| Crystal | Functional | Remark | Result |
|---|---|---|---|
| cubic RuSi(100) with a C54 RuAl2(111) overlayer | r²SCAN+rVV10 | - | work of separation 3.39 J/m²; minimum interfacial distance 2.39 Å; interface dipole -0.359 eV |
| α-Ti3AlC2(0001) with a hexagonal Ti(0001) overlayer | r²SCAN+rVV10 | - | work of separation 4.34 J/m²; minimum interfacial distance 3.01 Å; work function of the film minus that of the substrate -0.359 eV |
| P4/mmm CoPt(100) on P21/m HfSe3(001) | r²SCAN+rVV10 | this method failed a lab check: work of separation | work of separation 1.92 J/m² |
| Cu(001) on Pt2Si(101) (ThH2 structure) | r²SCAN+rVV10 | - | work of separation 2.92 J/m²; adhesion work (no more than twice the surface energy of the metal) 2.92 J/m²; angle of contact 64 deg; interfacial separation 1.96 Å |
| Pm-3m HfRu(110) on P21/m Bi2In4S9(001) | r²SCAN+rVV10 | this method failed a lab check: work of separation | work of separation 2.58 J/m² |
| tetragonal MnO2(100) with a rock-salt NiO(100) overlayer | r²SCAN+rVV10 | - | work of separation 1.52 J/m²; minimum interfacial distance 1.94 Å; interface dipole -2.58 eV |
| orthorhombic NiSi(011) with a body-centered cubic Ta(110) overlayer, coincidence cell 4 | r²SCAN+rVV10 | - | work of separation 4.04 J/m²; minimum interfacial distance 2.42 Å; work function of the film minus that of the substrate 0.199 eV |
| tetragonal LaOF(001) with a bct In(101) overlayer | r²SCAN+rVV10 | this method failed a lab check: work of separation | work of separation 0.476 J/m² |
| Ir(111) on Li2O(111) (antifluorite structure) | r²SCAN+rVV10 | this method failed a lab check: a work of adhesion's change between two substrates | work of separation 0.81 J/m²; adhesion work (no more than twice the surface energy of the metal) 0.81 J/m²; angle of contact 136 deg |
| P42/mnm RuO2(100) on C2/m Hf2Te(001) | r²SCAN+rVV10 | - | work of separation 2.42 J/m²; minimum interfacial distance 1.92 Å; work function of the film minus that of the substrate 2.30 eV |
| cubic Cu3TaS4(110) with a cubic Co2MnSi(110) overlayer | r²SCAN+rVV10 | this method failed a lab check: work of separation | work of separation 1.62 J/m² |
| Pt(111) bonded to ZrSi(210) | r²SCAN+rVV10 | this method failed its lab check | work of separation 4.68 J/m²; adhesion work (no more than twice the surface energy of the metal) 4.20 J/m²; angle of contact 0 deg |
| GdFeO3-type SrRuO3(010) with a face-centered cubic Al(100) overlayer | r²SCAN+rVV10 | - | work of separation 3.99 J/m²; minimum interfacial distance 1.78 Å; work function of the film minus that of the substrate -0.475 eV |
| orthorhombic InGaN2(110) [wurtzite (10-10)] with an orthorhombic Y3GaO6(110) overlayer | r²SCAN+rVV10 | - | work of separation 2.21 J/m²; minimum interfacial distance 1.96 Å; interface dipole -1.09 eV |
| t-HfO2(001) with a cubic BeS(110) overlayer | r²SCAN+rVV10 | - | work of separation 0.85 J/m²; minimum interfacial distance 1.60 Å; interface dipole 0.40 eV |
| Pb(001) bonded to Pd2Si(11−21) | r²SCAN+rVV10 | - | work of separation 1.46 J/m²; adhesion work (no more than twice the surface energy of the metal) 0.93 J/m²; angle of contact 0 deg; interfacial separation 2.09 Å |